Formula	Symmetry	Case	Method	Remark	Mean Fermi velocity [10⁵ m/s]
PtPdHgIn	Pmmm	at 16 GPa	r2SCAN	doubtful	7.366
FeSi	Pm-3m	-	N12	doubtful	1.835
SrPtSb2	Cmmm	-	optB88-vdW	doubtful	4.712
Ga2LiGe	P4/mmm, No. 123	-	MS-B86bl	doubtful	12.94
SnAgPd2	P4/mmm, No. 123	on the lattice of Au2AgSn	PBEsol	doubtful	6.842
GaInCu2	P4/mmm, No. 123	-	vdW-DF-cx	doubtful	8.974